With r2SCAN+SOC, we obtain for In4NAs3 (Amm2) a volume of the unit cell (Z = 2) of 396.8 Å³.

With MACE-MPA-0 (machine-learned potential), we obtain for Nb2Pd (C2/m) a volume of the unit cell (6 atoms) of 101.8 Å³ and a volume per atom of 16.97 Å³.

Calculations on TiMo3Si2C6 (P3m1) with BEEF-vdW yield a volume of the unit cell of 145.6 Å³, a number of formula units Z of 1 and a volume per atom of 12.13 Å³.

Calculations on Hf2TaS2Se4 (P3m1) with rev-vdW-DF2 yield a volume of the unit cell of 205.2 Å³ and a number of atoms in the cell of 9.